First-principles data

Task: estimate the r²SCAN+U result for FeSnSbO₆ (P4₂nm).
Answer: net magnetisation per formula unit 0.00 Bohr magnetons